First-principles data

Within PBEsol, orthorhombic CoGe2Hf3 (Pnma) is found to have a conventional cell volume (Z = 4) of 415.9 Å³ and a volume per atom of 17.33 Å³.
Within MACE-MPA-0 (machine-learned potential), SbAlP2 (Cm) is found to have a conventional cell volume (Z = 6) of 579.9 Å³.
Within BEEF-vdW, triclinic C5H10N2NiO8 (P-1) is found to have a conventional cell volume of 514.0 Å³ and a number of formula units Z of 2.
Within PET-OMat-S (machine-learned potential), cubic Pd (Fm-3m) is found to have a conventional cell volume of 61.31 Å³, a number of atoms in the cell of 4 and a volume per atom of 15.33 Å³.